YP₅ (P2₁/m), As-for-P substitution, site 2e at 0.28 0.25 0.89, in the growth that favours it most | r2SCAN with HSE06 band edges | energy of formation for net charge 0 with the electron chemical potential at the VBM 0.10 eV
InSbO₃ (P2₁) | r2SCAN+rVV10 | theoretical density 6.29 g/cm³ | decomposition energy ΔEd (compound minus competing phases) 6 meV atom⁻¹ | cohesive energy 4.47 eV per atom
Pt₅Mg (Cmmm) | r²SCAN | minimum optical phonon frequency ω_min at the Γ point (imaginary modes negative) 89.15 1/cm
cesium hexachloroplumbate(IV) (100) covered by tantalum (100) | r2SCAN+rVV10 | minimum distance across the interface d_min 2.54 angstrom | interface dipole -0.990 eV
Ba2CaCuGa2F14 (C2/c) | r²SCAN (remark: without LO-TO splitting) | highest Γ-point phonon frequency 562 1/cm
SrPdSe₂O₆ (C2/c) | r²SCAN | F_vib including zero-point energy at 50 K 63 meV atom⁻¹ | F_vib including zero-point energy at 100 K 60 meV atom⁻¹ | F_vib including zero-point energy at 200 K 47 meV atom⁻¹ | F_vib including zero-point energy at 298 K 26 meV atom⁻¹ | F_vib including zero-point energy at 600 K -75 meV atom⁻¹ | F_vib including zero-point energy at 1000 K -263 meV atom⁻¹
monoclinic ZrO₂, complex formed by a Cl-for-O substitution and a Sc-for-Zr substitution | HSE06 | M_tot (q = +2) 0 Bohr magnetons | M_tot (q = 0) 0 Bohr magnetons | M_tot (q = -1) 1 Bohr magnetons
PdFe (Pmma) | r²SCAN | average QTAIM charge of Fe 0.62 e | average QTAIM charge of Pd -0.62 e
Cd₂RhSr (Cmcm) | r²SCAN | lightness (L*) 82 | colour parameter a* 2 | CIELAB b* 1 | C*ab 2
Ba2SrSb2 (P-3m1) | HSE06 | heat of formation -1.17 eV per atom
Sn₂PdSr (Cmcm) | r²SCAN | Sr 4d PDOS at EF (states/eV/Sr atom) 0.34 | Pd 4d PDOS at EF (states/eV/Pd atom) 0.23 | Sn 5s PDOS at EF (states/eV/Sn atom) 0.051 | Sn 5p PDOS at EF (states/eV/Sn atom) 0.40
CuAlSnSe4 (I-4), Co on Sn's site | r2SCAN+rVV10 with HSE06 band edges | no-phonon line energy for electron trapping by the defect in charge state 0 1.06 eV | Franck-Condon shift dFC for capture of an electron by a center of charge 0 0.06 eV | luminescence peak if a centre of charge 0 captures an electron radiatively 1.00 eV | FWHM at 300 K of the luminescence from electron capture by a centre of charge 0 0.13 eV
CrMnRuGe (F-43m) | r²SCAN (remark: metallic, and in good metals electrons carry most of the heat) | B/G ratio 2.22 | longitudinal wave velocity 5.51 km s⁻¹ | transverse speed of sound 2.92 km s⁻¹ | mean sound speed 3.27 km s⁻¹ | TD 408 K | κL,min 1.1 W/m-K
AlHg₂CuSe₃S (Cm) | PBEsol (remark: doubtful: the gap is so narrow that the bands may be crossed or inverted) | theoretical band gap Eg 0.03 eV
Mg₂SiO₄ (Cmc2₁), Al-for-Si substitution | r2SCAN with HSE06 band edges (remark: further charges may be stable) | acceptor ionization energy (0/-) 1.53 eV | charge-state transition level (0/-) under the CBM 5.21 eV
YMgSb (I4/mmm) | r2SCAN+rVV10 | volume-normalized absorption cross section of a small nanosphere in water (400–700 nm) 13 μm²/μm³ | volume-normalized absorption cross section of a small nanosphere in water (700–1350 nm) 10 μm²/μm³
kappa-V₄Hf₉S | r²SCAN | Hf 5d PDOS at EF (states/eV/Hf atom) 0.82 | V 3d PDOS at EF (states/eV/V atom) 1.16 | S 3p PDOS at EF (states/eV/S atom) 0.11
Al₆CrLi (P4/mmm) | r²SCAN | heat of formation -0.14 eV per atom
MoZnF₅ (P2₁/c) | r2SCAN+U | spin splitting between the valence band edges 2.35 eV | CBM offset between the two spin channels 0.20 eV
Au₂K₄Rb₂O (I4/mmm) | r²SCAN | DOS at EF with SOC 0.49 per eV per atom
ThOs2Si2 (I4/mmm) | r²SCAN | volume-normalized absorption cross section of a small nanosphere in water (400–700 nm) 11 μm²/μm³ | volume-normalized absorption cross section of a small nanosphere in water (700–1350 nm) 8.6 μm²/μm³
Na₂CsBO₃ (Pmmn) | r²SCAN | theoretical band gap Eg 4.26 eV
Pt₃Ir₃Zr₁₀ (P6̄2m) | r2SCAN, for its lowest face | specific surface energy 1.66 J/m^2 | Φ 3.90 eV
Be5PoTe4 (R3m) | HSE06 | theoretical band gap Eg 2.32 eV